Calculated properties

(110) NiIn2 surface (I4/mcm) / RPBE / COOH adsorption energy using the revised PBE functional of Hammer, Hansen and Nørskov 0.03 eV / HCOO adsorption energy using the revised PBE functional of Hammer, Hansen and Nørskov -0.90 eV / DFT-RPBE adsorption energy of COOH relative to that of HCOO 0.93 eV